DFT results

crystal; symmetry; system; method; result
Mn2GeO5; C2/c; -; DFT-r2SCAN; magnetic moment 0.00 μB per atom
tungsten disulphide (WS2); -; free-standing 2D crystal, two layers, turned 180°, S over S; LDA (VWN); theoretical smallest direct gap 1.874 eV
ordered Sn0.5Si0.5O2; Cmmm; +1.6% biaxial strain in the (001) plane; DFT (LDA); volume 10.1 Å³ per atom
K2CdI2F2; I4/mmm; -; DFT (LDA); volume 24.5 Å³ per atom
Cr3F8; Pm; -; r²SCAN+U; theoretical least direct gap 2.63 eV
lithium tetrahydridogallate (LiGaH4); I4_1/a; -; DFT-r2SCAN; "density 2.28 g/cm³; energy above competing phases 46 meV/atom; cohesive energy 2.41 eV/atom"
Th2SnO2; I4/mmm; -; DFT-PBEsol; magnetic moment 0.00 μB per atom
NbNi2Al; Fm-3m; -; DFT (LDA); "density of states within about 0.2 eV of the Fermi level 0.608 states/eV per atom; mean Fermi velocity 3.269 10⁵ m/s"